Simulation summary

At the DFT (r2SCAN) level, Pd$_{6}$CuSb [P4/mmm] shows an energy above hull (E$_{hull}$) of 50 meV per atom, a cohesive energy of the solid of 4.10 eV atom⁻¹, a D(E$_{F}$) of 0.66 per eV per atom, an unrenormalized Sommerfeld coefficient γ$_{0}$ of 12.48 mJ/(mol K²), a volumetric mass density of 11.26 g/cm³ and a formation energy with SOC of -0.213 eV atom⁻¹.
According to r2SCAN+rVV10, europous chloride (EuCl$_{2}$) [Pnma] has a vib. entropy (50 K) of 17.7 J/(mol K), a vib. entropy (100 K) of 46.5 J/(mol K), a vib. entropy (200 K) of 89.7 J/(mol K), a vib. entropy (298 K) of 117.6 J/(mol K), a vib. entropy (600 K) of 168.9 J/(mol K) and a vib. entropy (1000 K) of 206.7 J/(mol K).